DFT results

With DFT (r2SCAN), we obtain for CrPt9Sb2 (P4/mmm) a distance to the convex hull of 77 meV/atom, an E_coh of 5.19 eV per atom, an electronic DOS g(EF) of 0.49 per eV per atom, a band value of the electronic specific heat coefficient of 13.8 mJ/(mol K²), a D_calc of 17.65 g/cc and a heat of formation with spin-orbit effects included of -0.179 eV per atom.
Calculations on LaRh₂PdB (P4/mmm, No. 123) with PBEsol+DMFT yield a γel of 1.265 mJ/(mol K²).
With DFT (r2SCAN), we obtain for Co₄Rh₅ (I4/mmm, No. 139) a distance to the convex hull of 70 meV/atom, an E_coh of 5.08 eV per atom, an electronic DOS g(EF) of 0.80 per eV per atom, a band value of the electronic specific heat coefficient of 17.10 mJ/(mol K²) and a D_calc of 10.81 g/cc.
With r²SCAN+U, we obtain for Sr₁₂Fe₈O₂₇ (P-1, No. 2) a distance to the convex hull of 0.0 meV/atom, an electronic DOS g(EF) of 0.08 per eV per atom, a band value of the electronic specific heat coefficient of 8.9 mJ/(mol K²) and a D_calc of 5.32 g/cc.